{"formula": "Co6NiPd", "sg": "Pmm2", "xc": "DFT-LDA", "remark": "another spin order may be lower", "net moment [μB/formula unit]": 10.23}
{"formula": "Ba6MgGa2", "sg": "Immm", "xc": "r2SCAN meta-GGA", "net moment [μB/formula unit]": 0.00}
{"formula": "SrNb31N32", "sg": "Pm-3m", "xc": "r2SCAN meta-GGA", "total spin moment per formula unit [μB]": 0.00}
{"formula": "ErAu", "sg": "Pm-3m", "xc": "r2SCAN meta-GGA", "remark": "4f moments left out", "total magnetic moment per formula unit [μB]": 0.00}
{"formula": "VMnZnAl9", "sg": "P-6m2", "xc": "GGA-PBE", "remark": "another spin order may be lower", "total magnetic moment [μB/formula unit]": 1.74}
{"formula": "La3NiSb4Te2", "sg": "P4/nmm", "xc": "r2SCAN meta-GGA", "total magnetic moment [μB/formula unit]": 0.00}
{"formula": "RbK5Na4Lu14O26", "sg": "Pm", "xc": "r2SCANh", "total spin moment per formula unit [μB]": 0.00}
{"formula": "bismuth chromite (BiCrO3)", "sg": "Pnma", "xc": "r2SCAN+U+rVV10", "net magnetic moment [μB/formula unit]": 0.00}
{"formula": "Co3PtO", "sg": "R-3m", "xc": "r2SCAN meta-GGA", "magnetic moment [μB per formula unit]": 0.00}
{"formula": "CoTa2O6", "sg": "P42/mnm", "xc": "r2SCAN+U", "magnetic moment per formula unit [μB]": 0.00}
{"formula": "vuorelainenite (MnV2O4)", "xc": "GGA-PBEsol", "magnetic moment [μB per formula unit]": 1.04}
{"formula": "ilmenite-type NaNbO3", "sg": "R-3", "xc": "r2SCAN meta-GGA", "magnetic moment per formula unit [μB]": 0.00}
{"formula": "Cs2BiSb", "sg": "P21/c", "xc": "r2SCAN meta-GGA", "net moment per formula unit [μB]": 0.00}
{"formula": "Zr2SiO6", "sg": "C2/c", "xc": "GGA-PBE", "net moment [μB/formula unit]": 0.00}
{"formula": "dicopper tin trisulfide (Cu2SnS3)", "sg": "Cc", "xc": "r2SCAN+rVV10", "total spin moment [μB/formula unit]": 0.00}
{"formula": "double perovskite Ba2CaTeO6", "xc": "r2SCAN meta-GGA", "total magnetic moment [μB/formula unit]": 0.00}
{"formula": "Cu2CoSbO5", "sg": "P-1", "xc": "r2SCAN+U+rVV10", "remark": "the magnetic order is undecided", "total magnetic moment [μB/formula unit]": 2.00}
{"formula": "Li4CoO3(O2)", "sg": "C2/m", "xc": "r2SCAN+U", "total spin moment per formula unit [μB]": 0.00}
{"formula": "AuTa5AsN3", "sg": "P3m1", "xc": "r2SCAN meta-GGA", "magnetic moment [μB per formula unit]": 0.00}
{"formula": "Fe8Ru3Ir5", "sg": "Pm-3m", "xc": "r2SCAN meta-GGA", "total magnetic moment [μB/formula unit]": 0.00}
{"formula": "Fe12Mn3Ni", "sg": "Pm-3m", "xc": "r2SCAN meta-GGA", "remark": "another spin order may be lower", "net magnetic moment [μB per formula unit]": 44.21}
{"formula": "manganese(II) orthogermanate (Mn2GeO4)", "sg": "Fd-3m", "xc": "r2SCAN meta-GGA", "magnetic moment per formula unit [μB]": 0.00}
{"formula": "Zn3SbI3", "sg": "R3m", "xc": "r2SCAN+D4", "total spin moment [μB per formula unit]": 0.00}
{"formula": "FeGa2F9", "sg": "P-3c1", "xc": "HSEsol", "total magnetic moment [μB per formula unit]": 0.00}
{"formula": "Fe3RhNi8", "sg": "C2/m", "xc": "r2SCAN meta-GGA", "remark": "another spin order may be lower", "total spin moment [μB/formula unit]": 15.74}
{"formula": "Ba2CoZnO2Se2", "sg": "P3m1", "xc": "r2SCAN meta-GGA", "remark": "not the ground state", "M_tot per f.u. [μ_B]": 3.00}
{"formula": "Fr2PdBr4", "sg": "I4/mmm", "xc": "r2SCAN+rVV10", "M_tot per f.u. [μ_B]": 0.00}
{"formula": "Mo2Ni", "sg": "I4/mmm", "xc": "r2SCAN meta-GGA", "magnetic moment [μB per formula unit]": 0.00}
{"formula": "palladium monoselenide (PdSe)", "sg": "P63/mmc", "xc": "r2SCAN meta-GGA", "magnetic moment [μB per formula unit]": 0.00}
{"formula": "c-hafnium(IV) oxide", "xc": "r2SCAN meta-GGA", "magnetic moment per formula unit [μB]": 0.00}
{"formula": "BaPdTe2", "sg": "Cmcm", "xc": "r2SCAN+rVV10", "magnetic moment per formula unit [μB]": 0.00}
{"formula": "Y7As3Se6", "sg": "P-31m", "xc": "r2SCANh", "total moment μ_tot [μB per formula unit]": 0.00}